First-principles data

[r²SCAN, harmonic] Ba24HgHf5O36 [P-1]: edge wavenumber ratio ν_high/ν_low for the first gap in the r2SCAN lattice vibration spectrum (1 in the absence of a gap) = 1.02, vibrational zero-point energy at the r²SCAN level = 41.9 meV atom⁻¹, S_vib(298 K, r2SCAN) = 1993 J/(mol K)
[r²SCAN, harmonic] Cu2ZnGeO4 [I-42d]: edge wavenumber ratio ν_high/ν_low for the first gap in the r2SCAN lattice vibration spectrum (1 in the absence of a gap) = 1.45, vibrational zero-point energy at the r²SCAN level = 63.6 meV atom⁻¹, S_vib(298 K, r2SCAN) = 193.6 J/(mol K)
[r²SCAN+rVV10, harmonic] Th2Ge [I4/mcm]: edge wavenumber ratio ν_high/ν_low for the first gap in the r2SCAN lattice vibration spectrum (1 in the absence of a gap) = 1.07, vibrational zero-point energy at the r²SCAN level = 20.0 meV atom⁻¹, S_vib(298 K, r2SCAN) = 130.8 J/(mol K)
[r²SCAN, harmonic] NbNiB3 [Cmcm]: edge wavenumber ratio ν_high/ν_low for the first gap in the r2SCAN lattice vibration spectrum (1 in the absence of a gap) = 1.48, vibrational zero-point energy at the r²SCAN level = 81.4 meV atom⁻¹, S_vib(298 K, r2SCAN) = 76.0 J/(mol K)
[r²SCAN+rVV10, harmonic] AuIn3Te5 [R3], element: Au: edge wavenumber ratio ν_high/ν_low for the first gap in the r2SCAN lattice vibration spectrum (1 in the absence of a gap) = 1.24, vibrational zero-point energy at the r²SCAN level = 18.7 meV atom⁻¹, S_vib(298 K, r2SCAN) = 433.8 J/(mol K), Au phonon band center from r2SCAN = 56 cm^-1, Au-sublattice mean force constant at the r2SCAN level = 57 N/m, square root of the one-axis MSD of gold atoms at 0 K calculated with the r²SCAN functional = 0.0478 Å
[r²SCAN, harmonic] La17ScZn17GeSi18 [Pmm2], element: Sc: edge wavenumber ratio ν_high/ν_low for the first gap in the r2SCAN lattice vibration spectrum (1 in the absence of a gap) = 1.47, vibrational zero-point energy at the r²SCAN level = 31.0 meV atom⁻¹, S_vib(298 K, r2SCAN) = 1868 J/(mol K), Sc phonon band center from r2SCAN = 113 cm^-1, Sc-sublattice mean force constant at the r2SCAN level = 35 N/m, square root of the one-axis MSD of scandium atoms at 0 K calculated with the r²SCAN functional = 0.0589 Å
[r²SCAN, harmonic] orthorhombic tritantalum pentanitride (Ta3N5): edge wavenumber ratio ν_high/ν_low for the first gap in the r2SCAN lattice vibration spectrum (1 in the absence of a gap) = 1, vibrational zero-point energy at the r²SCAN level = 74.7 meV atom⁻¹, S_vib(298 K, r2SCAN) = 151.2 J/(mol K)
[r²SCAN+rVV10, harmonic] Ca3CdZnAs2S2 [R3m]: edge wavenumber ratio ν_high/ν_low for the first gap in the r2SCAN lattice vibration spectrum (1 in the absence of a gap) = 1, vibrational zero-point energy at the r²SCAN level = 30.6 meV atom⁻¹, S_vib(298 K, r2SCAN) = 304.2 J/(mol K)